At the r2SCAN meta-GGA level, AgAu3Zn in P-1 shows a calculated VBM–CBM gap of 0.00 eV.